SevenNet-0 (machine-learned potential) gives C7 Si4 Zr3 (space group R3m) a wavenumber of the lowest-lying optical phonon at the Brillouin zone centre (negative if imaginary) of 40.54 cm⁻¹.
SevenNet-0 (machine-learned potential) gives Al2 As7 Ga4 In1 (space group R3m) a wavenumber of the lowest-lying optical phonon at the Brillouin zone centre (negative if imaginary) of 26.62 cm⁻¹.
PBEsol gives Br4 Cs2 Pb1 (space group C2/m) (-2% biaxial strain in the (010) plane) a wavenumber of the lowest-lying optical phonon at the Brillouin zone centre (negative if imaginary) of 36.13 cm⁻¹, an average electronic part of the relative permittivity of 3.820 and a n_∞ (orientational average) of 1.954.
r2SCAN predicts that double perovskite K2LiAlH6 has a wavenumber of the lowest-lying optical phonon at the Brillouin zone centre (negative if imaginary) of 154.6 cm⁻¹, an average electronic part of the relative permittivity of 3.263, a n_∞ (orientational average) of 1.806 and a signed birefringence (n_ε − n_ω) of 0.000.
MACE-MPA-0 (machine-learned potential) predicts that Au5 Ba2 P1 Sb2 (space group P-4m2) has a wavenumber of the lowest-lying optical phonon at the Brillouin zone centre (negative if imaginary) of -27.88 cm⁻¹.
rVV10 predicts that alpha-antimony telluride has a wavenumber of the lowest-lying optical phonon at the Brillouin zone centre (negative if imaginary) of 45.56 cm⁻¹.
PBEsol predicts that As1 Bi2 Cs4 P1 Sr4 (space group I4mm) has a wavenumber of the lowest-lying optical phonon at the Brillouin zone centre (negative if imaginary) of 18.14 cm⁻¹.
r2SCAN gives MnRhPtZn (space group F-43m) a wavenumber of the lowest-lying optical phonon at the Brillouin zone centre (negative if imaginary) of 153.5 cm⁻¹.
PBEsol predicts that ordered Sn0.5Ge0.2Si0.3 (space group R3m) has a wavenumber of the lowest-lying optical phonon at the Brillouin zone centre (negative if imaginary) of 27.09 cm⁻¹.
r2SCAN predicts that Cu2ZnZrSe4 (space group I-42m) (+3% shear strain between [001] and [100]) has a wavenumber of the lowest-lying optical phonon at the Brillouin zone centre (negative if imaginary) of 52.05 cm⁻¹.
PBEsol predicts that strontium stannate (space group Imma) (+2.25% shear strain between [001] and [100]) has a wavenumber of the lowest-lying optical phonon at the Brillouin zone centre (negative if imaginary) of 81.52 cm⁻¹, an average electronic part of the relative permittivity of 4.472 and a n_∞ (orientational average) of 2.115.
PBEsol gives MnBi2AlO6 (space group R3) a wavenumber of the lowest-lying optical phonon at the Brillouin zone centre (negative if imaginary) of -178.6 cm⁻¹.
HSE06 gives Cr1 Mo4 (space group R-3m) a wavenumber of the lowest-lying optical phonon at the Brillouin zone centre (negative if imaginary) of 219.2 cm⁻¹.
PET-OMat-S (machine-learned potential) predicts that Cr1 Mn2 Ta2 V1 (space group C2/m) has a wavenumber of the lowest-lying optical phonon at the Brillouin zone centre (negative if imaginary) of 143.9 cm⁻¹.
r²SCAN+D3(BJ)-ATM gives NH4I (space group Imm2) (on the lattice of NH4At) a wavenumber of the lowest-lying optical phonon at the Brillouin zone centre (negative if imaginary) of -111.6 cm⁻¹, an average electronic part of the relative permittivity of 2.728 and a n_∞ (orientational average) of 1.652. As measured, unstrained NH4I (Fm-3m) has a refractive index of 1.703 (at 589 nm, 293 K).
BEEF-vdW gives In1 Na1 Te2 (space group P-3m1) (remark: doubtful: the pseudopotential, basis or grid may have caused an error) a wavenumber of the lowest-lying optical phonon at the Brillouin zone centre (negative if imaginary) of -31.72 cm⁻¹.
N12 predicts that Al2 Pt1 Rh1 (space group Cmmm) has a wavenumber of the lowest-lying optical phonon at the Brillouin zone centre (negative if imaginary) of 70.35 cm⁻¹.
PBEsol predicts that In1 Na2 O4 Y1 (space group P2/m) (on the lattice of Na2YBiO4) has a wavenumber of the lowest-lying optical phonon at the Brillouin zone centre (negative if imaginary) of 94.25 cm⁻¹, an average electronic part of the relative permittivity of 3.998 and a n_∞ (orientational average) of 1.999.
PBEsol predicts that Nb3 W5 (space group Im-3m) has a wavenumber of the lowest-lying optical phonon at the Brillouin zone centre (negative if imaginary) of 143.7 cm⁻¹.
rVV10 gives Br6 In2 Pb1 (space group R3) a wavenumber of the lowest-lying optical phonon at the Brillouin zone centre (negative if imaginary) of 29.29 cm⁻¹.
PBEsol gives Ag1 Se2 Y1 (space group P-421m) a wavenumber of the lowest-lying optical phonon at the Brillouin zone centre (negative if imaginary) of 44.18 cm⁻¹.
PBEsol predicts that Cu3Au-type Pt3Cd has a wavenumber of the lowest-lying optical phonon at the Brillouin zone centre (negative if imaginary) of 115.6 cm⁻¹, a λ_ep of 0.410 and a mean free path of electrons at room temperature of 7.027 nm.
MACE-MPA-0 (machine-learned potential) predicts that Fe6SnGe (space group P4/mmm) has a wavenumber of the lowest-lying optical phonon at the Brillouin zone centre (negative if imaginary) of 110.5 cm⁻¹.
MACE-MPA-0 (machine-learned potential) predicts that L12 ZrPt3 (+1.5% biaxial strain in the (001) plane, other dimensions held) has a wavenumber of the lowest-lying optical phonon at the Brillouin zone centre (negative if imaginary) of 97.89 cm⁻¹.
HSE06 gives cubic calcium metasilicate perovskite (space group Pm-3m) (+4.5% biaxial strain in the (110) plane, other dimensions held) a wavenumber of the lowest-lying optical phonon at the Brillouin zone centre (negative if imaginary) of 123.8 cm⁻¹.
r2SCAN gives C1 Ge3 Pb1 Si3 (space group Pmm2) a wavenumber of the lowest-lying optical phonon at the Brillouin zone centre (negative if imaginary) of 80.77 cm⁻¹.
PBEsol predicts that ZnGa2PbN4 (space group Pmm2) has a wavenumber of the lowest-lying optical phonon at the Brillouin zone centre (negative if imaginary) of 89.06 cm⁻¹, an isotropic average of the lattice thermal conductivity tensor at room temperature of 36.06 W/m·K and an isotropic average of the lattice thermal conductivity tensor at room temperature in the absence of isotopic disorder of 39.27 W/m·K.
PBEsol predicts that Hf1 In1 Ir1 Mg1 (space group F-43m) has a wavenumber of the lowest-lying optical phonon at the Brillouin zone centre (negative if imaginary) of 125.0 cm⁻¹ and a signed birefringence (n_ε − n_ω) of 0.000.
PBEsol predicts that Ru1 Ta2 Ti2 (space group I4/mmm) (on the lattice of Ti2Mo2Ru) has a wavenumber of the lowest-lying optical phonon at the Brillouin zone centre (negative if imaginary) of 111.0 cm⁻¹.
PBEsol predicts that Al1 Mg2 Zn3 (space group R-3m) has a wavenumber of the lowest-lying optical phonon at the Brillouin zone centre (negative if imaginary) of 70.78 cm⁻¹.
r2SCAN predicts that Se4 Sn1 Zn2 (space group I-4) (at 3 GPa) has a wavenumber of the lowest-lying optical phonon at the Brillouin zone centre (negative if imaginary) of 70.55 cm⁻¹, an average electronic part of the relative permittivity of 7.416 and a n_∞ (orientational average) of 2.723.
PET-MAD-S 1.6+D3(BJ) (machine-learned potential) gives hexagonal tungsten disilicide (+2% biaxial strain in the (10-10) plane) a wavenumber of the lowest-lying optical phonon at the Brillouin zone centre (negative if imaginary) of 146.3 cm⁻¹.